{"compound": "Pd2Ag2Al", "space_group": "I4/mmm", "method": "DFT (r2SCAN)", "nearest neighbours (Pd–Al) [Å]": 2.57, "nearest neighbours (Pd–Ag) [Å]": 2.88}
{"compound": "Ba2PdCu3Ge4", "space_group": "P-4m2", "method": "DFT (r2SCAN)", "bulk modulus [GPa]": 62}
{"compound": "CuPSe", "space_group": "Pnma", "system": "(1 0 0) slab", "method": "DFT (r2SCAN)", "surface energy [J/m²]": 0.4}
{"compound": "SmCuP2", "space_group": "I4/mmm", "system": "(1 0 3) slab", "method": "DFT (r2SCAN)", "surface energy [J/m²]": 1.1}
{"compound": "EuGdSe2", "space_group": "R-3m", "method": "r²SCAN+rVV10", "resistivity times mean free path along worst axis [×10⁻¹⁶ Ω m²]": 26.6, "spin polarisation of current [%]": 17}
{"compound": "ZrAl3-type Pd3In", "system": "point defect V_{In}^{0}, in the indium-rich limit", "method": "DFT (r2SCAN)", "unrelaxed formation energy [eV]": 3.71}
{"compound": "macedonite (PbTiO3)", "system": "point defect Ce_{Ti}, sublattice concentration 1/8", "method": "DD-RSH-CAM", "theoretical widest gap near the Fermi level [eV]": 3.866, "theoretical gap between filled and empty levels [eV]": 3.866}
{"compound": "LiTaO2", "space_group": "P6_3/mmc", "method": "DFT (r2SCAN)", "isochoric specific heat at 298 K [J/(g K)]": 0.341}
{"compound": "Hf3TiSb2P2", "space_group": "P3m1", "method": "DFT (r2SCAN)", "bulk modulus [GPa]": 126}
{"compound": "NiZrBr6", "space_group": "P-31m", "method": "r²SCAN+U+rVV10", "mean electron mass [electron masses]": 45.00}
{"compound": "IrPtCuAl", "space_group": "F-43m", "system": "point defect V_{Pt}^{0}, cell size N_atoms = 32", "method": "hybrid DFT (HSE06)", "density of states within about 0.4 eV of the Fermi level [states/eV per atom]": 0.273}
{"compound": "Pd2Zn", "space_group": "Pnma", "method": "DFT (r2SCAN)", "density of states within about 0.4 eV of the Fermi level [states/eV per atom]": 0.314}